First-principles data

Q: What does PBEsol+DMFT give for trigonal Hf6PdSn in P3?
A: The largest long-lived d-shell local moment in the paramagnetic state is 0.028 μB, the max. instantaneous d moment is 0.872 μB and the quasiparticle mass renormalization is 1.002.

Task: estimate the PBEsol+DMFT result for Hf4Mn2Fe3Co3 in C2/m.
Answer: largest long-lived d-shell local moment in the paramagnetic state 1.261 μB, max. instantaneous d moment 2.340 μB and quasiparticle mass renormalization 1.875

Task: estimate the PBEsol+DMFT result for tetragonal Na2MnSiSe4 in P-4 (ε_biax = +1% in the (100) plane, all other strains zero).
Answer: largest long-lived d-shell local moment in the paramagnetic state 4.762 μB and max. instantaneous d moment 4.788 μB

Q: What does PBEsol+DMFT give for the hexagonal MoRu4Co(11-20) surface in P-6m2 (4.0 Å thin film)?
A: The largest long-lived d-shell local moment in the paramagnetic state is 1.210 μB, the max. instantaneous d moment is 1.802 μB and the quasiparticle mass renormalization is 2.272.

Task: estimate the PBEsol+DMFT result for tetragonal FeNi4In5 in P4/mmm.
Answer: largest long-lived d-shell local moment in the paramagnetic state 1.672 μB, max. instantaneous d moment 2.195 μB and quasiparticle mass renormalization 2.675

Task: estimate the PBEsol+DMFT result for trigonal VSn3S7Se in P3m1 (-3% biaxial strain parallel to (0001)).
Answer: largest long-lived d-shell local moment in the paramagnetic state 1.095 μB, max. instantaneous d moment 1.969 μB and quasiparticle mass renormalization 2.007

Q: What does PBEsol+DMFT give for Fe2PtAu3Ir2 in Pmmm (+0.8% biaxial strain in the (010) plane)?
A: The largest long-lived d-shell local moment in the paramagnetic state is 2.786 μB and the max. instantaneous d moment is 2.947 μB.

Q: What does PBEsol+DMFT give for cubic Fe3Ir in Pm-3n?
A: The largest long-lived d-shell local moment in the paramagnetic state is 2.123 μB and the max. instantaneous d moment is 2.549 μB.

Q: What does PBEsol+DMFT give for trigonal Au2CrO2 in P-3m1?
A: The largest long-lived d-shell local moment in the paramagnetic state is 2.834 μB and the max. instantaneous d moment is 3.009 μB.

Q: What does PBEsol+DMFT give for BaSrRhPb in R3m (on the lattice of BaSrRhGe)?
A: The largest long-lived d-shell local moment in the paramagnetic state is 0.044 μB, the max. instantaneous d moment is 1.019 μB and the quasiparticle mass renormalization is 1.029.

Q: What does PBEsol+DMFT give for tetragonal HgMn6Se7 in I-4m2?
A: The largest long-lived d-shell local moment in the paramagnetic state is 4.819 μB and the max. instantaneous d moment is 4.837 μB.

Task: estimate the PBEsol+DMFT result for cubic ZrCo7 in Fm-3m (fixed ZrIr7 cell).
Answer: largest long-lived d-shell local moment in the paramagnetic state 1.625 μB and max. instantaneous d moment 1.913 μB

Q: What does PBEsol+DMFT give for N_{C} in tetragonal Ni6In2C in P4/mmm (1/4 substitution)?
A: The largest long-lived d-shell local moment in the paramagnetic state is 0.159 μB and the max. instantaneous d moment is 1.034 μB.

Task: estimate the PBEsol+DMFT result for monoclinic NbTaC in P2_1/m.
Answer: largest long-lived d-shell local moment in the paramagnetic state 0.000 μB, max. instantaneous d moment 1.680 μB and quasiparticle mass renormalization 1.044

Q: What does PBEsol+DMFT give for C_{N} (site 4 of 6) in monoclinic TiVW4N6 in Pm (1/12 substitution)?
A: The largest long-lived d-shell local moment in the paramagnetic state is 0.205 μB and the max. instantaneous d moment is 1.729 μB.

Q: What does PBEsol+DMFT give for tetragonal Sr2Cr3As2O2 in I-4m2 (at p = 4 GPa)?
A: The largest long-lived d-shell local moment in the paramagnetic state is 3.535 μB and the max. instantaneous d moment is 3.772 μB.